Calculated properties

AlP(110) (F-43m) on top of NaMgF$_{3}$(010) (Pnma), lattice match 2 was studied in r²SCAN+rVV10, where its ideal work of separation (W$_{sep}$) equals 0.679 J m⁻², its minimum distance across the interface d$_{min}$ equals 1.74 Å and its interface dipole barrier equals 1.77 eV.
BaBeCl$_{4}$ (space group Pnna) was studied in r²SCAN+rVV10, where its VB1–VB2 splitting equals 0.00 eV.
Within r²SCAN+rVV10, melt-quenched amorphous Si$_{0.56}$B$_{0.38}$Ca$_{0.06}$O$_{1.75}$ (remark: a learned potential made the glass; the cells have voids) is found to have a harmonic specific heat at 500 K of 1.03 J g⁻¹ K⁻¹ and a harmonic specific heat at 600 K of 1.11 J g⁻¹ K⁻¹.
Within r2SCAN, KNa2Hg4 (space group I4/mmm) is found to have an interband imaginary permittivity ε″ at 3 eV of 13 and an interband imaginary permittivity ε″ at 5 eV of 2.5.
Within r²SCAN+rVV10, RbHg3Cl7 (space group C2/m) is found to have a hole effective mass along the b axis of 0.97 m₀, a hole mass m$_{h}$ at 13 degrees from [10−1] of 2.3 m₀ and a hole mass m$_{h}$ at 4 degrees from [101] of 4.5 m₀.
The Li$_{Sr}$ defect in Sr$_{4}$Hf$_{3}$SnO$_{12}$ (space group P-1) (site multiplicity 2, Wyckoff letter i, coordinates 0.01, 0.52, 0.25) was studied in r²SCAN with HSE06 band edges, where its N$_{unpaired}$ (q = +1) equals 0.00, its N$_{unpaired}$ (q = 0) equals 1 and its N$_{unpaired}$ (q = -1) equals 0.00.
NdCu4Be (space group P-6m2, #187) was studied in r2SCAN, where its superconducting gap variation across the Fermi surface (r2SCAN, SOC-corrected where applicable) equals 42 %, its clean-limit λ$_{L}$ (r2SCAN, SOC-corrected where applicable) equals 46 nm, its clean-limit coherence length (r2SCAN, with any SOC correction) equals 234 nm, its λ⟨ω²⟩ equals 223 meV² and its Allen-Dynes logarithmic average frequency ω$_{ln}$ (r2SCAN, any SOC correction included) equals 13.1 meV.
Within r2SCAN, Hf$_{2}$NiP$_{2}$ (space group P6$_{3}$/mmc) is found to have an elastic constant C$_{11}$ of 322 GPa, an elastic constant C$_{12}$ of 133 GPa, an elastic constant C$_{13}$ of 124 GPa, an elastic constant C$_{33}$ of 221 GPa and an elastic constant C$_{44}$ of 114 GPa.